First-principles data

orthorhombic As1 Au3 Te4 (010) surface in Pmn21 by r²SCAN+rVV10 -> work function 4.79 eV
monoclinic Np2 O7 Tl2 in C2/m by r²SCAN -> formation energy -2.45 eV per atom
MgGa5 in C2/m, (110) surface, 7.3 Å film by GGA-PBEsol -> mean distance to the nearest neighbour 2.619 Å, distance between the film's outermost nuclei 5.119 Å, shortest distance between two atoms 2.588 Å
Ba4LuIr3O12 in R-3m by r²SCAN -> field gradient Vzz (Lu) 2.00 ×10²¹ V/m², field gradient's asymmetry (Lu) 0.06, quadrupole coupling size (Lu) 169 MHz, highest NQR line (Lu) 36.2 MHz
cubic Ag1 In1 Pd1 Rh1 in F-43m by r²SCAN -> nearest neighbours (Pd–Ag) 2.76 Å, nearest neighbours (Rh–Ag) 2.76 Å, nearest neighbours (Rh–In) 2.76 Å
Zr4IrBi2 in I4/mcm by r²SCAN -> mean Bader charge (Zr) 1.23 e, mean Bader charge (Ir) -2.26 e, mean Bader charge (Bi) -1.33 e
orthorhombic Br3 Cl1 Cs2 Pb1 in Immm by r²SCAN+rVV10 shifted to the HSE06 gap -> refractive index at long wavelengths 1.86, electronic permittivity 3.48, refractive index at 589 nm 1.96, birefringence at long wavelengths 0.089, birefringence at 589 nm 0.142, Abbe number 10
KPb2BiCl8 in P2/m by r²SCAN+rVV10 -> field gradient Vzz (K) 1.08 ×10²¹ V/m², field gradient's asymmetry (K) 0.12, quadrupole coupling size (K) 1.57 MHz, highest NQR line (K) 0.786 MHz, field gradient Vzz (Pb) -9.62 ×10²¹ V/m², field gradient's asymmetry (Pb) 0.74
tetragonal Ir1 Pt2 Ti1 in P4/mmm by r²SCAN -> plasma frequency 4.61 eV, rms Fermi velocity 4.50 ×10⁵ m/s, resistivity times mean free path 11.3 ×10⁻¹⁶ Ω m², lowest plasma frequency 4.36 eV, highest plasma frequency 5.08 eV, resistivity times mean free path along best axis 9.27 ×10⁻¹⁶ Ω m²
monoclinic Ge1 I6 Np1 in C2/m by r²SCAN+rVV10 -> formation energy -0.78 eV per atom
tetragonal Ir2 Sn2 Y1 in P4/nmm by r²SCAN -> states at Fermi level with spin-orbit coupling 0.53 per eV per atom
tetragonal ordered ThNI0.75Br0.25 in I4mm by r²SCAN+SOC -> volume 26.7 Å³ per atom
monoclinic C14H16Ag2F6N6O8S2 in C2/m by HSE -> calculated least direct gap 2.91 eV, calculated band gap with spin-orbit coupling 2.87 eV
tetragonal Ge1 Zn2 Zr1 in P4/mmm by r²SCAN -> shear modulus 63.9 GPa, Young's modulus 161 GPa, Poisson ratio 0.26, density 7.46 g/cm³, hydrostatic bulk modulus 111 GPa, universal anisotropy index 0.04
monoclinic Al2 Au3 Pd4 in C2/m by r²SCAN -> calculated band gap 0.00 eV
tetragonal Ga1 Li1 Pd1 Pt1 in I-4m2 by r²SCAN -> mean Bader charge (Li) 0.85 e, mean Bader charge (Pd) -0.48 e, mean Bader charge (Pt) -1.04 e, mean Bader charge (Ga) 0.67 e
tetragonal Mg2 Sb1 in P4/nmm by r²SCAN -> mean interband ε2 from 800 to 2500 nm 14
tetragonal Cl2 Cu3 O4 Sr2 in I4/mmm by r²SCAN (remark: the magnetic order is undecided) -> magnetic moment 0.09 μB per atom
triclinic ordered Rb2Sn0.5Si0.5Se3 in P1 by r²SCAN+rVV10 shifted to the HSE06 gap -> refractive index at 589 nm (at 9° from a) 2.07, refractive index at 589 nm (at 39° from c) 2.22, refractive index at 589 nm (at 44° from b) 2.22
cubic Ba2LuCmO6 in Fm-3m by HSE -> calculated gap of one spin 5.47 eV
tetragonal Ga1 Ge4 Pt3 Sr2 in P-4m2 by r²SCAN -> reflectance (450 nm) 49 %, reflectance (550 nm) 60 %, reflectance (633 nm) 57 %, reflectance (650 nm) 57 %
orthorhombic Al1 Mg1 Zn1 in Pnma by r²SCAN -> quadrupole coupling size (Zn) 9.55 MHz, highest NQR line (Zn) 2.78 MHz, field gradient Vzz (Al) -1.00 ×10²¹ V/m², field gradient's asymmetry (Al) 0.54, quadrupole coupling size (Al) 3.53 MHz, highest NQR line (Al) 1.01 MHz
K2EuGeSe5 in P21/c by PBE+D3 -> spin moment of Eu 6.73 μB
triclinic Cr1 O3 V1 in P1 by r²SCAN+U -> distance to the next valence band of its spin 0.08 eV
RbAgMoBr6 in C2/c by r²SCAN+U+rVV10 -> mean Bader charge (Rb) 0.87 e, mean Bader charge (Ag) 0.68 e, mean Bader charge (Mo) 1.57 e, mean Bader charge (Br) -0.52 e
orthorhombic Ba4 C1 N4 in Pnma by r²SCAN shifted to the HSE06 gap -> calculated onset above band gap 0.34 eV, onset of direct absorption at 10 per μm 2.68 eV, direct absorption at 589 nm 0.00 per μm, efficiency of an ideal solar cell 0.5 μm thick by direct absorption 13.5 %
monoclinic Be3 Mo2 N6 W1 in Cm by r²SCAN -> bulk modulus 249 GPa
Sr2NiBr6 in P21/c by r²SCAN+U+rVV10 -> mean spins with what they induce (Ni) 2 μB
CuFeV2O7 in C2 by r²SCAN + SOC -> magnetic anisotropy energy 0.051 meV per magnetic atom
orthorhombic La3 Ni1 Pd3 in Imm2 by r²SCAN -> permittivity at 633 nm (ε1) -1.3, permittivity at 633 nm (ε2) 20
CaZnGa4 in Cmcm by r²SCAN -> magnetic moment 0.00 μB per atom
cubic Cu4 Hf1 Ni1 in F-43m by r²SCAN -> plasma frequency 2.82 eV, rms Fermi velocity 3.66 ×10⁵ m/s, resistivity times mean free path 25.2 ×10⁻¹⁶ Ω m²